Calculations on Hf4MnIr3 (I4/mmm) with r²SCAN yield a Hf-site field-gradient asymmetry parameter of 0.85, an absolute value of eQV_zz/h at the hafnium nucleus of 472 MHz and a position of the highest-frequency peak in the hafnium NQR spectrum of 93.2 MHz.
Calculations on Zn4Pt5Mo (P4/mmm, #123) with r²SCAN yield a Mo-site field-gradient asymmetry parameter of 0.00.
With r²SCAN, we obtain for IrLa2Ba (R-3m, #166) a Ba-site field-gradient asymmetry parameter of 0.00, a principal EFG component Vzz at the La site of 3.79 ×10²¹ V/m² and a La-site field-gradient asymmetry parameter of 0.00.
Calculations on Pt2NiV (I4/mmm, #139) with r²SCAN yield a V-site field-gradient asymmetry parameter of 0.46, a principal EFG component Vzz at the Ni site of -3.65 ×10²¹ V/m² and a Ni-site field-gradient asymmetry parameter of 0.07.
With r²SCAN+rVV10, we obtain for La2SrSe4 (Fd-3m, #227) a Se-site field-gradient asymmetry parameter of 0.00.
Calculations on Hf4Cu3SrO12 (Im-3, #204) with r²SCAN+U yield a Hf-site field-gradient asymmetry parameter of 0.00, an absolute value of eQV_zz/h at the hafnium nucleus of 62.3 MHz, a position of the highest-frequency peak in the hafnium NQR spectrum of 13.4 MHz, a principal EFG component Vzz at the O site of 4.17 ×10²¹ V/m², an O-site field-gradient asymmetry parameter of 0.37 and an absolute value of eQV_zz/h at the oxygen nucleus of 2.58 MHz.
With r²SCAN, we obtain for Pt7Sr2BaB2 (R-3m, #166) a B-site field-gradient asymmetry parameter of 0.00.
With r²SCAN, we obtain for Ga3IrBa (P-1, #2) a Ba-site field-gradient asymmetry parameter of 1, an absolute value of eQV_zz/h at the barium nucleus of 45.6 MHz and a position of the highest-frequency peak in the barium NQR spectrum of 26.3 MHz.
Calculations on MnCr2IrO8 (Cmmm) with r²SCAN+U yield a Mn-site field-gradient asymmetry parameter of 0.94, an absolute value of eQV_zz/h at the manganese nucleus of 24.6 MHz, a position of the highest-frequency peak in the manganese NQR spectrum of 6.56 MHz, a principal EFG component Vzz at the Cr site of -4.27 ×10²¹ V/m² and a Cr-site field-gradient asymmetry parameter of 0.25.
With r²SCAN+U+rVV10, we obtain for MnLiCs2Br6 (P-3m1, #164) a Mn-site field-gradient asymmetry parameter of 0.00, an absolute value of eQV_zz/h at the manganese nucleus of 0.872 MHz, a position of the highest-frequency peak in the manganese NQR spectrum of 0.262 MHz, a principal EFG component Vzz at the Br site of 26.2 ×10²¹ V/m², a Br-site field-gradient asymmetry parameter of 0.18 and an absolute value of eQV_zz/h at the bromine nucleus of 195 MHz.
Calculations on BiPt2La5 (I4/mcm, #140) with r²SCAN yield a Bi-site field-gradient asymmetry parameter of 0.00.
Calculations on Zn2Au7Ag (I4/mmm, #139) with r²SCAN yield an Ag-site field-gradient asymmetry parameter of 0.00, a principal EFG component Vzz at the Zn site of -3.93 ×10²¹ V/m², a Zn-site field-gradient asymmetry parameter of 0.00, an absolute value of eQV_zz/h at the zinc nucleus of 11.6 MHz and a position of the highest-frequency peak in the zinc NQR spectrum of 3.48 MHz.
Calculations on AuTiHf (P4/nmm, #129) with r²SCAN yield a Hf-site field-gradient asymmetry parameter of 0.01, a principal EFG component Vzz at the Ti site of 3.33 ×10²¹ V/m² and a Ti-site field-gradient asymmetry parameter of 0.01.
With r²SCAN, we obtain for HfCr2Pt9 (P4/mmm) a Hf-site field-gradient asymmetry parameter of 0.00, a principal EFG component Vzz at the Cr site of -0.23 ×10²¹ V/m² and a Cr-site field-gradient asymmetry parameter of 0.00.
With r²SCAN, we obtain for IrRuYbSi2 (I-4m2, #119) a Ru-site field-gradient asymmetry parameter of 0.00, a principal EFG component Vzz at the Si site of 1.39 ×10²¹ V/m² and a Si-site field-gradient asymmetry parameter of 0.53.
Calculations on copper(I) phosphate (P-43m, #215) with r²SCAN yield an O-site field-gradient asymmetry parameter of 0.00, an absolute value of eQV_zz/h at the oxygen nucleus of 5.39 MHz and a position of the highest-frequency peak in the oxygen NQR spectrum of 1.62 MHz.
Calculations on Pt5SiBi (P4/mmm, #123) with r²SCAN yield a Si-site field-gradient asymmetry parameter of 0.00, a principal EFG component Vzz at the Bi site of 23.4 ×10²¹ V/m², a Bi-site field-gradient asymmetry parameter of 0.00, an absolute value of eQV_zz/h at the bismuth nucleus of 239 MHz and a position of the highest-frequency peak in the bismuth NQR spectrum of 39.8 MHz.
With r²SCAN, we obtain for HfAuN (Pmmn, #59) a Hf-site field-gradient asymmetry parameter of 0.35, a principal EFG component Vzz at the N site of 1.02 ×10²¹ V/m² and a N-site field-gradient asymmetry parameter of 0.26.
With r²SCAN, we obtain for WMnIr2 (P4/mmm) a W-site field-gradient asymmetry parameter of 0.00, a principal EFG component Vzz at the Mn site of 2.33 ×10²¹ V/m², a Mn-site field-gradient asymmetry parameter of 0.00, an absolute value of eQV_zz/h at the manganese nucleus of 18.6 MHz and a position of the highest-frequency peak in the manganese NQR spectrum of 5.57 MHz.
With r²SCAN, we obtain for Pt4SrB (P6/mmm, #191) a B-site field-gradient asymmetry parameter of 0.00.
Calculations on Co4SrSb12 (Im-3, #204) with r²SCAN yield a Sb-site field-gradient asymmetry parameter of 0.47, an absolute value of eQV_zz/h at the antimony nucleus of 192 MHz and a position of the highest-frequency peak in the antimony NQR spectrum of 55.5 MHz.
Calculations on ThNiF6 (Fm-3m, #225) with r²SCAN+U yield a F-site field-gradient asymmetry parameter of 0.00.
With r²SCAN, we obtain for Pt2Pd9Ni (P4/mmm, #123) a Ni-site field-gradient asymmetry parameter of 0.00.
With r²SCAN, we obtain for Pt3NaB (P6/mmm, #191) a B-site field-gradient asymmetry parameter of 0.00.
Calculations on Rh2Pt6Cu (C2/m) with r²SCAN yield a Rh-site field-gradient asymmetry parameter of 0.12, a principal EFG component Vzz at the Cu site of -1.02 ×10²¹ V/m², a Cu-site field-gradient asymmetry parameter of 0.62, an absolute value of eQV_zz/h at the copper nucleus of 5.42 MHz and a position of the highest-frequency peak in the copper NQR spectrum of 2.88 MHz.
With r²SCAN+rVV10, we obtain for TiCr2LiSe6 (P-3m1, #164) a Ti-site field-gradient asymmetry parameter of 0.00, an absolute value of eQV_zz/h at the titanium nucleus of 10.2 MHz and a position of the highest-frequency peak in the titanium NQR spectrum of 2.19 MHz.